Calculated properties

When amorphous Si74Sr26 oxide is calculated with r2SCAN with HSE06's shift (remark: a learned potential made the glass), the calculated optical band gap (Tauc) is 6.480 eV and the n (λ = 633 nm) is 1.561.
We ran r2SCAN with HSE06's shift on melt-quenched amorphous silicon yttrium oxynitride (Y/(Si+Y) = 0.27, N/(N+O) = 0.34) (remark: a learned potential made the glass) and found that its calculated optical band gap (Tauc) is 4.991 eV and its n (λ = 633 nm) is 1.836.